First-principles data

SevenNet-l3i5 (machine-learned potential) predicts that SrMnAl<sub>3</sub> (Pm-3m, no. 221) has a conventional cell volume (Z = 1) of 104.7 Å³. HSE06 predicts that ThNF (F-43m, no. 216) has a cell volume V (12 atoms) of 182.3 Å³ and a volume per atom of 15.19 Å³. PBEsol+SOC gives PbMgSeTe (R3m, no. 160) a conventional cell volume (hexagonal axes, 12 atoms) of 322.8 Å³. r²SCAN+U gives LiNiPtO<sub>4</sub> (Imma, no. 74) a unit cell volume (28 atoms) of 295.7 Å³ and a volume per atom of 10.56 Å³. r2SCAN gives V<sub>6</sub>FeNi (Pm-3, no. 200) a volume of the conventional unit cell (Z = 1) of 99.60 Å³. r2SCAN gives YRhO<sub>3</sub> (R-3, no. 148) a cell volume (hexagonal axes) of 374.4 Å³, a number of atoms in the cell of 30 and a volume per atom of 12.48 Å³. r2SCAN gives V<sub>6</sub>Cr<sub>5</sub>Ga (Immm, no. 71) a volume of the conventional unit cell of 309.6 Å³ and a number of formula units Z of 2. r2SCAN predicts that CaAg<sub>2</sub>Ge<sub>2</sub> (I4/mmm, no. 139) has a unit cell volume of 203.6 Å³ and a number of formula units Z of 2.